Computed values

Q: What does r2SCAN give for Sc-site Ta in rocksalt scandium monosulfide (1 in 16)?
A: The lattice constant a is 5.193 angstrom, the mean distance between the dopant and its 6 nearest neighbours is 2.573 angstrom and the change in average atomic volume is -0.925 %.

Task: estimate the r2SCAN+rVV10 result for the Co(111) (Fm-3m)/OsSb2(110) (Pnnm) interface, coincidence cell 3.
Answer: shortest interfacial contact distance 2.43 angstrom and dipole-induced potential shift at the interface 0.968 eV

Q: What does r2SCAN give for AgHfF5 [No. 71]?
A: The EFG tensor eigenvalue V_zz for Ag is 7.35 ×10²¹ V/m², the Ag-site field-gradient asymmetry parameter is 0.63, the EFG tensor eigenvalue V_zz for Hf is 34.3 ×10²¹ V/m², the Hf-site field-gradient asymmetry parameter is 0.12, the abs(C_Q) for Hf is 2797 MHz and the highest nuclear quadrupole resonance frequency of hafnium is 598 MHz.

Q: What does HSE06 give for Ag7ScF12 [R-3]?
A: The largest sphere-integrated Ag moment magnitude is 0.28 μB and the largest sphere-integrated F moment magnitude is 0.11 μB.

Q: What does r2SCAN give for MgAu4Zn2Sn [No. 166]?
A: The mean atomic volume is 18.1 Å³/atom.

Task: estimate the HSE06 result for a Sr interstitial in SrCu2O2 [No. 141] (remark: further charges may be stable).
Answer: (2+/+) level relative to the valence band maximum 2.66 eV, (2+/+) level's depth below the conduction band minimum 0.53 eV, (+/0) level relative to the valence band maximum 2.82 eV and (+/0) level's depth below the conduction band minimum 0.37 eV

Q: What does r2SCAN+rVV10 with HSE06 band edges give for a H interstitial in FeOCl-type titanium nitride iodide (in equilibrium with the phases into which the crystal would decompose)?
A: The formation energy at the VBM for charge state +1 is 0.17 eV and the formation energy at the VBM for charge state 0 is 0.71 eV.

Q: What does r2SCAN give for AgNb3S6 [No. 193]?
A: The ε_2^inter(0.5 eV) is 5.3, the ε_2^inter(0.75 eV) is 3.0, the ε_2^inter(1 eV) is 2.2, the ε_2^inter(1.25 eV) is 2.1, the ε_2^inter(1.5 eV) is 1.8 and the ε_2^inter(2 eV) is 1.7.